r2SCAN run on Y4MgCu5 (space group P4/mmm) finished: energy above hull (E_hull) = 69 meV/atom, cohesive energy of the solid = 3.94 eV/atom, D(E_F) = 0.56 per eV per atom, band value of the electronic specific heat coefficient = 13.2 mJ/(mol K²), volumetric mass density = 5.86 g/cc